Q: What does r²SCAN+rVV10 give for C12H8N6O2S (C2/c, #15)?
A: The conventional cell volume (116 atoms) is 1177 Å³.

Task: estimate the PBEsol result for the strontium calcium magnesium oxide SrCaMg4O6 (C2/m, #12).
Answer: conventional cell volume 282.6 Å³, number of formula units Z 2 and volume per atom 11.78 Å³

Q: What does r2SCAN give for spinel V3O4?
A: The conventional cell volume (56 atoms) is 596.4 Å³ and the volume per atom is 10.65 Å³.

Q: What does PBEsol give for Al2NP (R3m, #160)?
A: The conventional cell volume (hexagonal axes, 12 atoms) is 179.5 Å³ and the volume per atom is 14.96 Å³.

Task: estimate the SevenNet-l3i5+D3(BJ) (machine-learned potential) result for the tungsten vanadium molybdenum oxide WV2MoO10 (P-4, #81) (remark: doubtful: it relaxed to a cell whose proportions differ from the given one's by over 8%).
Answer: conventional cell volume 182.8 Å³ and number of formula units Z 1

Task: estimate the PET-MAD-S 1.6 (machine-learned potential) result for CsTaAs2O8 (C2/m, #12).
Answer: conventional cell volume 431.0 Å³, number of formula units Z 2 and volume per atom 17.96 Å³

Q: What does BEEF-vdW give for rutile tin dioxide?
A: The conventional cell volume is 76.24 Å³ and the number of formula units Z is 2.

Q: What does rev-vdW-DF2 give for La2W4Pb3SiC2 (I4mm, #107)?
A: The conventional cell volume is 481.1 Å³, the number of formula units Z is 2 and the volume per atom is 20.04 Å³.

Task: estimate the LDA result for intermetallic LaSn2Pb (P4/mmm, #123).
Answer: conventional cell volume (Z = 1) 106.5 Å³

Task: estimate the LDA result for RbBi2 (Fd-3m).
Answer: conventional cell volume 846.9 Å³ and number of formula units Z 8

Q: What does PBEsol give for Cd5ZnSe5Te (Pmm2, #25)?
A: The conventional cell volume is 337.9 Å³ and the number of formula units Z is 1.

Q: What does PBEsol give for intermetallic Ag5Au3 (P4/mmm, #123)?
A: The conventional cell volume (Z = 1) is 134.0 Å³ and the volume per atom is 16.75 Å³.